Calculated properties

According to r2SCAN with spin–orbit coupling, Zr₂Fe₂Ge₂C (C2/m) has a μ_orb of Fe (spins ∥ b) of 0.047 μ_B.
At the r2SCAN with spin–orbit coupling level, Sc₄Co₂CuGa (R3̄m) shows a Co orbital magnetic moment (spin quantization axis along c) of 0.052 μ_B, a Cu orbital magnetic moment (spin quantization axis along c) of -0.002 μ_B, an orbital moment per Co atom (M ∥ a) of 0.052 μ_B and an orbital moment per Cu atom (M ∥ a) of -0.002 μ_B.
At the r2SCAN with spin–orbit coupling level, Th6Mn23-type Y₆Fe₂₃ shows an orbital moment per Y atom (M ∥ a) of -0.003 μ_B.
According to r2SCAN with spin–orbit coupling, VFe₄ (I4/m) has a V orbital magnetic moment (spin quantization axis along c) of -0.028 μ_B and an orbital moment per V atom (M ∥ a) of -0.026 μ_B.
At the r2SCAN with spin–orbit coupling level, Zr₂CrCo₃ (R3̄m) shows a Cr orbital magnetic moment (spin quantization axis along c) of -0.026 μ_B, a Co orbital magnetic moment (spin quantization axis along c) of 0.081 μ_B and an orbital moment per Co atom (M ∥ a) of 0.074 μ_B.
According to r2SCAN with spin–orbit coupling, CsBa2Mn2F11 (I4/mmm) has a Mn orbital magnetic moment (spin quantization axis along c) of -0.027 μ_B.
At the r2SCAN with spin–orbit coupling level, CrCoNi₁₄ (Amm2) shows an orbital moment per Co atom (M ∥ a) of 0.061 μ_B and a μ_orb of Co (spins ∥ b) of 0.074 μ_B.
According to r2SCAN with spin–orbit coupling, CoPt₂Zn (Cmmm) has a μ_orb of Co (spins ∥ b) of 0.099 μ_B.